Calculated properties

When trigonal KPtS6I [P312] is calculated with GGA-PBEsol, the unit-cell volume is 241.9 Å³ and the number of atoms in the cell is 9.
When rhombohedral Rb2BeGeBr6 [R3] is calculated with r2SCAN+rVV10, the unit-cell volume (hexagonal axes, 30 atoms) is 1004 Å³.
When nickel (Ni) is calculated with LDA, the cell volume is 40.00 Å³ and the number of atoms in the cell is 4.
We ran PBE+D3(BJ) on demicheleite-(Cl) (BiSCl) [Pnma] and found that its unit cell volume is 302.1 Å³ and its number of atoms in the cell is 12.
We ran BEEF-vdW on monoclinic Pb6CdSnSe8 [P2/m] and found that its unit cell volume is 477.1 Å³ and its number of atoms in the cell is 16.
When cubic Rb2HgTe [Fm-3m] is calculated with LDA, the unit cell volume is 562.7 Å³ and the number of atoms in the cell is 16.
We ran r²SCAN on monoclinic AlGa5PAs2Sb3 [Cm] and found that its volume of the unit cell (24 atoms) is 607.3 Å³.
We ran r²SCAN on cubic Ba4As2S [Fd-3m] and found that its cell volume V is 2478 Å³, its number of formula units Z is 8 and its volume per atom is 44.25 Å³.
We ran MACE-MPA-0 (machine-learned potential) on orthorhombic Ta2VCo [Immm] and found that its unit cell volume is 119.5 Å³, its number of atoms in the cell is 8 and its volume per atom is 14.94 Å³.
When trigonal Al3GaN4 [P3m1] is calculated with GGA-PBE, the unit cell volume is 174.6 Å³ and the number of formula units Z is 2.
We ran r²SCAN on cubic ZrRu2 [Fd-3m] and found that its unit-cell volume is 393.1 Å³ and its number of formula units Z is 8.
We ran GGA-PBE on tetragonal YPdAlO4 [I4mm] and found that its unit cell volume (14 atoms) is 179.0 Å³.
When tetragonal Ca2NiGa3Al4 [P-4m2] is calculated with PET-OMat-S (machine-learned potential), the cell volume V is 193.3 Å³ and the number of atoms in the cell is 10.
When tetragonal V4GaSi [P4/mmm] is calculated with r²SCAN, the unit cell volume (6 atoms) is 79.75 Å³ and the volume per atom is 13.29 Å³.
We ran r²SCAN on CsTl3F4 [Pm] and found that its conventional cell volume is 191.2 Å³ and its number of formula units Z is 1.
We ran HSE12+SOC on ZnHgSn2O6 [R3] and found that its volume of the conventional unit cell (hexagonal axes) is 355.7 Å³ and its number of formula units Z is 3.